Simulation summary

Ca2YMoO6 (space group P2_1/c, monoclinic) | r2SCAN+U | per-axis rms displacement of Ca atoms from equilibrium at 0 K: 0.050 angstrom | per-axis rms displacement of Y atoms from equilibrium at 0 K: 0.035 angstrom | per-axis rms displacement of Mo atoms from equilibrium at 0 K: 0.031 angstrom | per-axis rms displacement of O atoms from equilibrium at 0 K: 0.060 angstrom
Au2SnSSe2 (space group Cmc2_1, orthorhombic) | DFT (PBEsol) | lowest ω_opt(Γ) (< 0 if imaginary): 23.63 1/cm
Ca3Ag2Cu (space group Cmmm) | DFT (PBEsol) | lowest ω_opt(Γ) (< 0 if imaginary): 31.45 1/cm | dimensionless electron–phonon coupling λ_el-ph: 0.371 | electron mean free path at 300 K: 8.352 nm
NaAuF5 (space group P-1, triclinic) | r2SCAN meta-GGA | Na-site V_zz: 0.63 ×10²¹ V/m² | η_Q(Na): 0.19 | unsigned quadrupole coupling constant (QCC) of Na: 1.58 MHz | Na NQR frequency ν_NQR (highest line): 0.793 MHz
Rb2TlCdBr6 (space group P2_1/c, monoclinic) | r2SCAN+rVV10 | D(E_F) with spin-orbit interaction: 0.26 per eV per atom
AlB5N6 (space group P3m1), +2.25% biaxial strain in the (0001) plane | GFN1-xTB (tight binding) | theoretical minimum direct band gap: 1.368 eV
Tm5Tl3 (space group P6_3/mcm, hexagonal) | r2SCAN meta-GGA | D_calc: 11 g/cm^3
La2ScVS6 (space group P21/c), at 300 K | r2SCAN meta-GGA | grain-interior phonon thermal conductivity parallel to a at 100 nm grain size: 1.5 W/(m·K) | κ_L along b in a single 100 nm grain: 1.9 W/(m·K) | intragrain lattice thermal conductivity along c for a grain size of 100 nm: 2.1 W/(m·K)
Ag7Zn2Al3 (space group P2/m, monoclinic) | r2SCAN meta-GGA | Ag 4d PDOS at E_F (states/eV/Ag atom): 0.048 | Zn 3d PDOS at E_F (states/eV/Zn atom): 0.007 | Al 3p PDOS at E_F (states/eV/Al atom): 0.41
Pt3In (space group P6_3/mmc, hexagonal), neutral V_Pt center, periodic cell with 24 atoms | HSE06 hybrid DFT | mean density of states in a window of roughly ±0.4 eV centred on E_F: 0.534 states/eV per atom
TlPdF4 (space group C2/c, monoclinic) | r2SCAN meta-GGA | average spin moment per Pd atom including induced moments: 1 μ_B
TlHo2(AsO4)3 (space group I4_1/a, tetragonal) | HSE06 hybrid DFT (remark: 4f levels left out) | theoretical E_gap with SO coupling: 3.49 eV